Simulation summary

According to DFT (r2SCAN), hafnium carbodiimide in C2/c, No. 15 has an ε_inf of 4.22.
According to optB86b-vdW, InGaS₂ in I4/mcm, No. 140 has a net magnetization of 0.00 μB per atom.
At the DFT (r2SCAN) level, BaPt4Se6 in C2/m shows a density of 8.28 g/cm3, an energy relative to competing phases of 14 meV atom⁻¹ and a cohesive energy E_c of 4.39 eV atom⁻¹.
At the r2SCAN, averaged at 300 K level, LiSnN in P6₃mc, No. 186 shows an avg. m_h* of 1.02 m_0.